| crystal | space group | system | theory | high-frequency dielectric constant ε∞ used in the AMSET calculation |
|---|---|---|---|---|
| BaAu2SnS4 | I222, #23 | - | perturbation theory (r2SCAN) | 6.3 |
| CaSn2N2 | R-3m, #166 | temperature: 600, bands: hse06, carriers: holes, doping: 19 | perturbation theory (r2SCAN) | 8.1 |
| Cu2ZnSiTe4 | I-4 | temperature: 600, bands: hse06, carriers: holes, doping: 19 | perturbation theory (r2SCAN) | 11.0 |
| La3Cu3Sb4 | I-43d, #220 | temperature: 300, bands: hse06, carriers: electrons, doping: 19 | perturbation theory (r2SCAN) | 21.7 |